Simulation summary

| crystal | case | method | 3rd-order/2nd-order force ratio in percent for thermal displacements with classical statistics | Γ_4ph as a percentage of Γ_total for heat-carrying phonons | wave-like tunneling share of κ_L in percent |
|---|---|---|---|---|---|
| half-Heusler TiPtGe | at 600 kelvin | r2SCAN | 20 | 6 | 1 |